DFT results

r2SCAN meta-GGA run on Al3GaP3As [Pmm2] finished: volume of the conventional unit cell (8 atoms) = 168.4 Å³, volume per atom = 21.04 Å³
DFT (PBEsol) run on CaGeAs2 [I-42d] finished: unit cell volume (Z = 4) = 397.6 Å³
SevenNet-0 (machine-learned potential) run on BaYB2O6 [R-3] finished: cell volume (hexagonal axes, Z = 3) = 445.2 Å³
PBE+D3(BJ) run on AlGa2BAs4 [Pm] finished: volume of the unit cell = 162.3 Å³, number of formula units Z = 1